First-principles data

When SrRuRhSb2 (strontium ruthenium rhodium antimonide) (I-4m2, tetragonal) is calculated with r2SCAN, the E_above_hull is 57 meV atom⁻¹, the cohesion energy is 4.35 eV atom⁻¹, the Fermi-level density of states is 0.44 per eV per atom, the unenhanced Sommerfeld coefficient γ is 5.20 mJ/(mol K²), the ρ_calc is 7.81 g/cm³ and the formation energy with SOC is -0.621 eV atom⁻¹.

When amorphous Zr79Ti21 oxide is calculated with r2SCAN+rVV10 (remark: a learned potential made the glass), the vibrational entropy at 300 K is 2.19 k_B per atom and the zero-point vibrational energy is 70.0 meV atom⁻¹.

When SrNiCu2 intermetallic (R-3m, rhombohedral) is calculated with PBEsol+DMFT, the γel is 5.812 mJ/(mol K²).

We ran PET-OMAD-S (machine-learned potential) on cubic Ca3PCl3 and found that its min. optical phonon freq. at Γ (imag. as negative) is 67.46 cm^-1, its coefficient of linear expansion at 300 K averaged over the three principal axes is 11.08 ppm/°C, its mode-averaged Grüneisen parameter at T = 300 K is 0.950, its heat capacity at constant pressure (300 K) is 165.76 J/(mol K) and its absolute entropy at 298.15 K is 237.02 J/(mol K).

When Al2GaIrSc3Ge2 (Amm2, orthorhombic) is calculated with r2SCAN, the E_above_hull is 0.0 meV atom⁻¹, the cohesion energy is 5.04 eV atom⁻¹, the Fermi-level density of states is 0.27 per eV per atom, the unenhanced Sommerfeld coefficient γ is 5.67 mJ/(mol K²), the ρ_calc is 6.33 g/cm³ and the formation energy with SOC is -0.924 eV atom⁻¹.

We ran r2SCAN on Zr2V3W intermetallic (R-3m, rhombohedral) and found that its E_above_hull is 33 meV atom⁻¹, its cohesion energy is 5.57 eV atom⁻¹, its Fermi-level density of states is 1.37 per eV per atom, its unenhanced Sommerfeld coefficient γ is 19.32 mJ/(mol K²), its ρ_calc is 8.40 g/cm³ and its formation energy with SOC is -0.008 eV atom⁻¹.

We ran r2SCAN on Pd3Bi in which silver replaces 5 of 24 palladium atoms and found that its volumetric change from elements to compound is -13.9 %, its enthalpy of formation from the elements is -0.214 eV/atom and its energy with respect to the most stable combination of other phases is 0.013 eV/atom.

When anti-CdI2-type dititanium monoxide (Ti2O) (uniaxial strain ∥ [1-100]: -1%) is calculated with PBEsol+DMFT, the γel is 3.072 mJ/(mol K²).

When Li9BiSb2 (lithium bismuth antimonide) (Immm, orthorhombic) is calculated with PBEsol, the coefficient of linear expansion at 300 K averaged over the three principal axes is 33.09 ppm/°C, the mode-averaged Grüneisen parameter at T = 300 K is 1.553, the heat capacity at constant pressure (300 K) is 276.5 J/(mol K) and the absolute entropy at 298.15 K is 338.2 J/(mol K).

We ran r2SCAN on VPt9In2 intermetallic (P4/mmm, tetragonal) and found that its E_above_hull is 0.0 meV atom⁻¹, its cohesion energy is 5.54 eV atom⁻¹, its Fermi-level density of states is 0.66 per eV per atom, its unenhanced Sommerfeld coefficient γ is 18.7 mJ/(mol K²), its ρ_calc is 17.97 g/cm³ and its formation energy with SOC is -0.461 eV atom⁻¹.

When Sr2Pd4Sn3Bi (P-4m2) is calculated with r2SCAN, the E_above_hull is 26 meV atom⁻¹, the cohesion energy is 3.91 eV atom⁻¹, the Fermi-level density of states is 0.48 per eV per atom, the unenhanced Sommerfeld coefficient γ is 11.2 mJ/(mol K²), the ρ_calc is 8.08 g/cm³ and the formation energy with SOC is -0.695 eV atom⁻¹.

We ran PBEsol+DMFT on the (010) surface of ZrNbNiP (P21/m) (3.6 Å film) and found that its γel is 8.412 mJ/(mol K²).